According to HSE06 hybrid DFT, Ba3Si2As4 (No. 15) has a unit cell volume of 1103 Å³ and a number of atoms in the cell of 36.

According to r2SCAN meta-GGA, ScIn7O12 (No. 146) has a cell volume V (hexagonal axes) of 757.8 Å³, a number of atoms in the cell of 60 and a volume per atom of 12.63 Å³.

According to DFT-LDA, VCu (No. 65) has a unit cell volume (8 atoms) of 95.45 Å³.

According to r2SCAN meta-GGA, SrPbSSe (R3m) has a cell volume V (hexagonal axes, 12 atoms) of 345.9 Å³ and a volume per atom of 28.83 Å³.